Q: What does r2SCAN+rVV10 give for a Ti5Si4(001)/rubidium sulfide (111) junction?
A: The d_min (film–substrate) is 2.45 angstrom and the dipole-induced potential shift at the interface is 2.84 eV.

Q: What does r2SCAN+rVV10 give for a discandium carbide (01-11)/praseodymium oxytelluride (102) junction?
A: The d_min (film–substrate) is 2.01 angstrom and the dipole-induced potential shift at the interface is 1.08 eV.

Task: estimate the r2SCAN+rVV10 result for a TmMg(110)/iron trigallide (101) junction.
Answer: d_min (film–substrate) 2.60 angstrom and dipole-induced potential shift at the interface -0.51 eV

Q: What does r2SCAN+rVV10 give for a cubic cadmium sulfide (100)/zinc tin phosphide (100) junction, lattice match 3?
A: The closest approach of atoms across the junction is 2.35 angstrom.